{"formula": "CaFeO3", "sg": "Pnma", "xc": "r2SCAN meta-GGA", "ρ [g/cm3]": 4.54, "signed distance to the hull of all other phases (positive above) [meV/atom]": -27, "E_coh per atom [eV atom⁻¹]": 5.33, "density of states at the Fermi level [per eV per atom]": 0.18}
{"formula": "La3 P1 Te2", "sg": "P-3m1", "xc": "r2SCAN+rVV10", "plasma frequency [eV]": 3.54, "r.m.s. Fermi speed [×10⁵ m/s]": 5.72, "resistivity–mean free path product (ρλ) [×10⁻¹⁶ Ω m²]": 23.7, "smallest intraband plasma frequency [eV]": 3.43, "maximum plasma frequency [eV]": 3.74, "resistivity × MFP along the best axis [×10⁻¹⁶ Ω m²]": 22.1}